First-principles data

crystal; system; method; remark; result
melt-quenched amorphous O-Si-Ca-Mg (20 at.% Si, 10 at.% Ca and 10 at.% Mg, balance O); Fe-for-Mg substitution; hybrid DFT (HSE06); "this method failed its lab check; a learned potential made the glass; HSE06 spreads holes too much in silica"; "standard deviation over sites of the transition level above valence band (+1/0) 0.34 eV; standard deviation over sites of the transition level above valence band (0/-1) 0.36 eV"
melt-quenched amorphous O-Sr-Ti (20 at.% Sr and 20 at.% Ti, balance O); C-for-O substitution; hybrid DFT (HSE06); "this method failed its lab check; a learned potential made the glass"; standard deviation over sites of the transition level above valence band (+1/-2) 0.11 eV
melt-quenched amorphous O-Zr-Si (16.7 at.% Zr and 16.7 at.% Si, balance O); C-for-O substitution; hybrid DFT (HSE06); "this method failed its lab check; a learned potential made the glass"; "standard deviation over sites of the transition level above valence band (+2/+1) 0.30 eV; standard deviation over sites of the transition level above valence band (+1/0) 0.51 eV; standard deviation over sites of the transition level above valence band (0/-1) 0.30 eV; standard deviation over sites of the transition level above valence band (-1/-2) 0.62 eV; standard deviation over sites of the transition level above valence band (+2/0) 0.21 eV; standard deviation over sites of the transition level above valence band (+1/-1) 0.33 eV"
melt-quenched amorphous O-W (25 at.% W, balance O); S-for-O substitution; hybrid DFT (HSE06); "this method failed its lab check; a learned potential made the glass"; "standard deviation over sites of the transition level above valence band (+2/+1) 0.34 eV; standard deviation over sites of the transition level above valence band (+1/0) 0.47 eV; standard deviation over sites of the transition level above valence band (+2/0) 0.37 eV"
melt-quenched amorphous O-Y (40 at.% Y, balance O); Zr-for-Y substitution; hybrid DFT (HSE06); "this method failed its lab check; a learned potential made the glass; the carrier often lies away from the defect"; standard deviation over sites of the transition level above valence band (+1/-1) 0.19 eV
amorphous Zr2Al2O7; Pt on Al's site; hybrid DFT (HSE06); "this method failed its lab check; a learned potential made the glass"; "standard deviation over sites of the transition level above valence band (+1/0) 0.81 eV; standard deviation over sites of the transition level above valence band (0/-1) 0.47 eV; standard deviation over sites of the transition level above valence band (-1/-2) 0.62 eV; standard deviation over sites of the transition level above valence band (-2/-3) 0.75 eV; standard deviation over sites of the transition level above valence band (+1/-1) 0.56 eV; standard deviation over sites of the transition level above valence band (-1/-3) 0.65 eV"
melt-quenched amorphous Si-N-O (40 at.% N and 20 at.% O, balance Si); P-for-Si substitution; hybrid DFT (HSE06); "this method failed its lab check in oxides; a learned potential made the glass"; "standard deviation over sites of the transition level above valence band (+1/0) 0.65 eV; standard deviation over sites of the transition level above valence band (0/-1) 0.65 eV; standard deviation over sites of the transition level above valence band (+1/-1) 0.48 eV"
melt-quenched amorphous O-Si-N (36.4 at.% Si and 18.2 at.% N, balance O); Te-for-Si substitution; hybrid DFT (HSE06); "this method failed its lab check in oxides; a learned potential made the glass; HSE06 spreads holes too much in silica; the carrier often lies away from the defect"; standard deviation over sites of the transition level above valence band (+1/0) 0.08 eV
melt-quenched amorphous O-La-Si (18.2 at.% La and 18.2 at.% Si, balance O); Ca-for-La substitution; hybrid DFT (HSE06); "this method failed its lab check; a learned potential made the glass; the carrier often lies away from the defect"; standard deviation over sites of the transition level above valence band (0/-1) 0.24 eV
melt-quenched amorphous Al-O-N (42.9 at.% O and 14.3 at.% N, balance Al); C-for-O substitution; hybrid DFT (HSE06); "this method failed its lab check in oxides; a learned potential made the glass"; "standard deviation over sites of the transition level above valence band (+2/+1) 0.23 eV; standard deviation over sites of the transition level above valence band (+1/0) 0.30 eV; standard deviation over sites of the transition level above valence band (0/-1) 0.61 eV; standard deviation over sites of the transition level above valence band (-1/-2) 0.44 eV; standard deviation over sites of the transition level above valence band (+2/0) 0.25 eV; standard deviation over sites of the transition level above valence band (+1/-1) 0.43 eV"
melt-quenched amorphous O-Si (33.3 at.% Si, balance O); S-for-O substitution; hybrid DFT (HSE06); "this method failed its lab check; a learned potential made the glass; HSE06 spreads holes too much in silica; often metastable"; standard deviation over sites of the transition level above valence band (0/-1) 0.27 eV
melt-quenched amorphous O-Al (40 at.% Al, balance O); Te-for-Al substitution; hybrid DFT (HSE06); "this method failed its lab check; a learned potential made the glass"; "standard deviation over sites of the transition level above valence band (+3/+2) 0.58 eV; standard deviation over sites of the transition level above valence band (+2/+1) 0.46 eV; standard deviation over sites of the transition level above valence band (+1/0) 0.38 eV; standard deviation over sites of the transition level above valence band (+3/+1) 0.49 eV"
melt-quenched amorphous O-Zr (33.3 at.% Zr, balance O); Se-for-O substitution; hybrid DFT (HSE06); "this method failed its lab check; a learned potential made the glass; the carrier often lies away from the defect"; standard deviation over sites of the transition level above valence band (0/-1) 0.26 eV
melt-quenched amorphous SiN (atomic ratio Si:N = 42.9:57.1); Pd-for-Si substitution; hybrid DFT (HSE06); "this method failed its lab check in oxides; a learned potential made the glass; the carrier often lies away from the defect"; standard deviation over sites of the transition level above valence band (+1/0) 0.30 eV
melt-quenched amorphous O-In-Ga-Zn (14.3 at.% In, 14.3 at.% Ga and 14.3 at.% Zn, balance O); C-for-O substitution; hybrid DFT (HSE06); "this method failed its lab check; a learned potential made the glass; often metastable"; "standard deviation over sites of the transition level above valence band (+2/+1) 0.49 eV; standard deviation over sites of the transition level above valence band (+1/0) 0.27 eV; standard deviation over sites of the transition level above valence band (0/-1) 0.59 eV; standard deviation over sites of the transition level above valence band (-1/-2) 0.37 eV; standard deviation over sites of the transition level above valence band (+1/-1) 0.31 eV; standard deviation over sites of the transition level above valence band (0/-2) 0.41 eV"
melt-quenched amorphous Al-N (50 at.% N, balance Al); Ti-for-Al substitution; hybrid DFT (HSE06); "this method failed its lab check in oxides; a learned potential made the glass"; standard deviation over sites of the transition level above valence band (+1/0) 0.34 eV
melt-quenched amorphous O-In (40 at.% In, balance O); S-for-O substitution; hybrid DFT (HSE06); "this method failed its lab check; a learned potential made the glass"; "standard deviation over sites of the transition level above valence band (+1/0) 0.10 eV; standard deviation over sites of the transition level above valence band (+2/0) 0.18 eV"
melt-quenched amorphous O-Ta (28.6 at.% Ta, balance O); In-for-Ta substitution; hybrid DFT (HSE06); "this method failed its lab check; a learned potential made the glass"; "standard deviation over sites of the transition level above valence band (0/-1) 0.32 eV; standard deviation over sites of the transition level above valence band (-1/-2) 0.16 eV; standard deviation over sites of the transition level above valence band (-2/-3) 0.09 eV; standard deviation over sites of the transition level above valence band (-3/-4) 0.44 eV; standard deviation over sites of the transition level above valence band (0/-2) 0.19 eV; standard deviation over sites of the transition level above valence band (-2/-4) 0.20 eV"
melt-quenched amorphous O-Sn (33.3 at.% Sn, balance O); interstitial F; hybrid DFT (HSE06); "this method failed its lab check; a learned potential made the glass"; standard deviation over sites of the transition level above valence band (0/-1) 0.29 eV
amorphous TeO2; Mo on Te's site; hybrid DFT (HSE06); "this method failed its lab check; a learned potential made the glass"; "standard deviation over sites of the transition level above valence band (+2/+1) 0.24 eV; standard deviation over sites of the transition level above valence band (+1/0) 0.37 eV; standard deviation over sites of the transition level above valence band (0/-1) 0.59 eV; standard deviation over sites of the transition level above valence band (+2/0) 0.19 eV; standard deviation over sites of the transition level above valence band (+1/-1) 0.35 eV; standard deviation over sites of the transition level above valence band (+2/-1) 0.25 eV"
melt-quenched amorphous O-La-Al (20 at.% La and 20 at.% Al, balance O); Si-for-Al substitution; hybrid DFT (HSE06); "this method failed its lab check; a learned potential made the glass"; standard deviation over sites of the transition level above valence band (+1/-1) 0.27 eV